Simulation summary

| Formula | Space group | Method | Result |
|---|---|---|---|
| TaS | Cm | DFT-PBEsol | unit cell volume 127.4 Å³; number of atoms in the cell 8 |
| CdI2-type titanium dichloride | - | DFT-PBEsol | unit cell volume 60.78 Å³; number of atoms in the cell 3 |
| MoW2Ge2Si4 | Imm2, orthorhombic | PET-OMAD-S (machine-learned potential) | unit cell volume 249.2 Å³; number of atoms in the cell 18 |
| Mg4CuAs3 | P-6m2, hexagonal | DFT-PBEsol | unit cell volume 168.3 Å³; number of formula units Z 1 |